Calculated properties

| Formula | Space group | Theory | d ln M/d ln V | Modulus of hydrostatic compression [GPa] |
|---|---|---|---|---|
| Mg2TiSn | P4/mmm | r²SCAN | 0.85 | 67.0 |
| Ca3LaGe2 | Pmc21 | r²SCAN | 0.87 | 42.0 |
| ScMnPt2 | P4/mmm, #123 | r²SCAN | 0.43 | 163 |
| VMnNiIr | Pmmm | r²SCAN | 1.66 | 193 |
| Mn3Ni12Cu | P4/mmm, #123 | r²SCAN | 0.43 | 197 |
| Y12Co5Al | Immm, #71 | r²SCAN | 2.01 | 55.4 |
| Ti5NbAl4 | P4/mmm, #123 | r²SCAN | 3.81 | 114 |
| Mn2FeSn3 | Cmmm, #65 | r²SCAN | 1.22 | 49.2 |
| Ti5NiPd4 | P4/mmm, #123 | r²SCAN | 2.43 | 161 |
| SrNi2In | Pmma, #51 | r²SCAN | 3.23 | 55.6 |
| Nb2NiS4 | Pnnm | r²SCAN | 0.56 | 103 |
| Mg2MnNbN4 | P2/m, #10 | r²SCAN | 0.98 | 182 |